Ge2SiC (P3m1), +3% biaxial strain in the (0001) plane, other dimensions held by r2SCAN meta-GGA (remark: doubtful) => density of states within about 0.2 eV of the Fermi level 0.086 states/eV per atom